DFT results

At the r²SCAN level, Pt8Ge (space group #139) shows a ρλ product along the least favorable axis of 7.51 ×10⁻¹⁶ Ω m².
According to r²SCAN, Ca5Ag2Ge (space group I4/mcm) has a ρλ product along the least favorable axis of 47.2 ×10⁻¹⁶ Ω m².
At the r²SCAN level, Ag3In (space group #139) shows a ρλ product along the least favorable axis of 9.39 ×10⁻¹⁶ Ω m².
At the r²SCAN level, YGa3 (space group #194) shows a ρλ product along the least favorable axis of 31.3 ×10⁻¹⁶ Ω m².
According to r²SCAN, Ca2AuAl7 (space group #115) has a ρλ product along the least favorable axis of 118 ×10⁻¹⁶ Ω m².
At the r²SCAN level, Ba3LaO4 (space group #12) shows a ρλ product along the least favorable axis of 28.6 ×10⁻¹⁶ Ω m².
At the r²SCAN level, NiIr2Ge3 (space group #167) shows a ρλ product along the least favorable axis of 16.6 ×10⁻¹⁶ Ω m².
At the r2SCAN+rVV10 level, SnSbSe4 (space group P2/m) shows a ρλ product along the least favorable axis of 78.0 ×10⁻¹⁶ Ω m².